[r²SCAN] Sr4(CN2)N2 in Pnma, (100) surface, ending in Sr over N, N and Sr, from the bulk band edges (remark: The ionisation energy lies outside the usual range, so it may be wrong): surface EA = 0.14 eV
[HSE06] YTaO4 in Pmn21, (100) surface, 8.9 Å film: surface EA = 1.42 eV
[HSE06] Li2AgSb in F-43m, (110) surface, ending in Li2AgSb over Li2AgSb, from the bulk band edges: surface EA = 2.99 eV
[LDA] (010) monoclinic In3S6Sb surface in P21/m, 3.8 Å slab: surface EA = 4.30 eV
[HSE06] mitscherlichite (K2CuCl4·2H2O), (110) surface plane, terminated by a half layer of K over Cl, from the bulk band edges: surface EA = 3.25 eV
[HSE06] Mg2Al4Si5O18 in Cccm, (110) surface, ending in half a plane of Al2Si2 over 4 O, from the bulk band edges: surface EA = 1.60 eV
[HSE06] (110) orthorhombic CaMgP2Sr surface in Cmc21, 8.2 Å slab: surface EA = 1.93 eV
[PBEsol] (110) monoclinic F3In2 surface in C2/m, 8.2 Å slab: surface EA = 3.82 eV
[r2SCAN+U] (1-11) triclinic Co2O8P2Sr surface in P-1, terminated by O over Co, from the bulk band edges: surface EA = 2.69 eV
[r2SCAN+rVV10] InGaNAs in Cm, (010) surface, 7.4 Å film: surface EA = 4.46 eV
[HSE06] (100) monoclinic Ge2O6Zr surface in C2/c, terminated by O over Ge, O and O, from the bulk band edges: surface EA = 3.44 eV
[HSE06] (121) orthorhombic S3ScY surface in Pnma, terminated by S over 2 S, S and S, from the bulk band edges: surface EA = 3.91 eV